First-principles data

Calculations on hexagonal BaNiO3 (11-20) covered by tetragonal WSi2 (001) with r2SCAN+rVV10 (remark: this method failed a lab check: work of separation) yield a work per unit area to separate the interface into two free surfaces of 3.14 J/m^2.
With r2SCAN+rVV10 shifted to the HSE06 gap, we obtain for KHgAuSe2 in P2/c a calculated optical absorption onset relative to E_g of 0.63 eV, a direct absorption edge (α = 10 μm⁻¹) of 2.82 eV, a direct absorption coefficient at 589 nm of 0.00 per μm and a limiting efficiency of a 0.5-micrometre-thick solar cell based on the direct absorption spectrum of 7.3 %.
Calculations on a rhodium phosphate(111) slab in Cmcm with r2SCAN yield a surface energy γ of 1.34 J/m^2.
Calculations on EuWO4 in I41/a with HSE06+D3 (remark: D3 may have made this false) yield an atomic volume of 14.2 Å^3/atom.